Simulation summary

r2SCAN run on rhombohedral Co3NiAlGe3 (space group R3) finished: cell volume V (hexagonal axes) = 287.0 Å³, number of atoms in the cell = 24, volume per atom = 11.96 Å³
r2SCAN run on orthorhombic CePd6O8 (space group Cmmm) finished: conventional cell volume (Z = 2) = 384.0 Å³
PET-OMAD-S (machine-learned potential) run on tetragonal Mg2CdZnTe4 (space group P-4m2) finished: unit-cell volume = 257.4 Å³, number of formula units Z = 1
r2SCAN run on cubic AgSnSb (space group F-43m) finished: conventional cell volume (Z = 4) = 315.7 Å³
r2SCAN run on rhombohedral CuPtF6 (space group R-3) finished: unit cell volume (hexagonal axes, 24 atoms) = 291.0 Å³
r2SCAN run on cubic ScRhSb (space group F-43m) finished: volume of the unit cell = 248.3 Å³, number of formula units Z = 4, volume per atom = 20.69 Å³
r2SCAN+rVV10 run on EuInAlS4 (space group Ama2) finished: conventional cell volume (Z = 4) = 662.2 Å³
r2SCAN run on CoAl3 (space group Pnma) finished: unit-cell volume (Z = 4) = 224.5 Å³
MACE-MPA-0 (machine-learned potential) run on tetragonal Y2PCl3 (space group P4/mmm) finished: cell volume V = 166.5 Å³, number of atoms in the cell = 6
r2SCAN run on tetragonal MnVN (space group P4/nmm) finished: volume of the conventional unit cell = 61.56 Å³, number of atoms in the cell = 6
HSEsol run on β-Na2S2 (space group P63/mmc) finished: volume of the unit cell = 172.7 Å³, number of atoms in the cell = 8, volume per atom = 21.59 Å³
PBEsol run on trigonal NiGeS2 (space group P-3m1) finished: cell volume V (Z = 1) = 61.03 Å³
PET-MAD-S 1.6 (machine-learned potential) run on rhombohedral Au2PSe (space group R-3m) finished: conventional cell volume (hexagonal axes) = 225.0 Å³, number of formula units Z = 3
PET-OMat-S (machine-learned potential) run on tetragonal La3V2N6 (space group I4/mmm) finished: unit cell volume (22 atoms) = 306.9 Å³
rigid-ion Morse (force field) run on orthorhombic Li2GeO3 (space group Cmc21) finished: unit cell volume = 264.2 Å³, number of atoms in the cell = 24
r2SCAN+rVV10 run on orthorhombic BaSrCdSb2 (space group Cmc21) finished: cell volume V = 700.0 Å³, number of atoms in the cell = 20